According to HSE06, Sn₂ScLa₃Sr₂O₁₂ (R3, #146) has a unit-cell volume (hexagonal axes, Z = 3) of 880.6 Å³.
At the PBEsol level, ZrHfSe4 (P-4m2) shows a unit-cell volume of 139.8 Å³, a number of atoms in the cell of 6 and a volume per atom of 23.31 Å³.
At the r²SCAN+rVV10 level, CdPb₄S₃Se₂ (I4mm, #107) shows a unit-cell volume (Z = 2) of 523.3 Å³ and a volume per atom of 26.17 Å³.
According to r²SCAN+rVV10, Ge₃N (Cmmm, #65) has a unit-cell volume (Z = 4) of 552.3 Å³.
According to HSE06, NiIrSi₂ (Pmc2₁, #26) has a unit-cell volume of 103.8 Å³ and a number of formula units Z of 2.
According to r²SCAN+U, FeTi2VO7 (Cc) has a unit-cell volume of 449.2 Å³, a number of formula units Z of 4 and a volume per atom of 10.21 Å³.
At the PBE level, copper aluminate spinel shows a unit-cell volume (Z = 8) of 544.9 Å³ and a volume per atom of 9.730 Å³.
At the r²SCAN+rVV10 level, CdNa₂Se₂ (P3m1, #156) shows a unit-cell volume (5 atoms) of 122.8 Å³.
At the r²SCAN level, NiMnAs (F4̄3m, #216) shows a unit-cell volume of 176.3 Å³ and a number of formula units Z of 4.
According to r²SCAN, Ga₃Zr₂ (Fdd2, #43) has a unit-cell volume of 718.0 Å³, a number of atoms in the cell of 40 and a volume per atom of 17.95 Å³.
At the r²SCAN level, Os₂BaO₆ (P3̄1m, #162) shows a unit-cell volume (Z = 1) of 136.3 Å³ and a volume per atom of 15.15 Å³.
According to r²SCAN, BaSm2O4 (Cmcm) has a unit-cell volume (Z = 4) of 473.8 Å³.
At the PET-OMAD-S (machine-learned potential) level, GaAgAu₅ (P4/mmm, #123) shows a unit-cell volume (Z = 1) of 122.2 Å³ and a volume per atom of 17.45 Å³.
According to LDA, copper chromium diselenide (R3m, #160) has a unit-cell volume (hexagonal axes) of 216.0 Å³ and a number of formula units Z of 3.
At the r²SCAN+rVV10 level, LiFeSe2 (R3m) shows a unit-cell volume (hexagonal axes) of 272.3 Å³ and a number of atoms in the cell of 12.
According to MS0, zinc-blende silver(I) bromide has a unit-cell volume of 245.3 Å³ and a number of atoms in the cell of 8.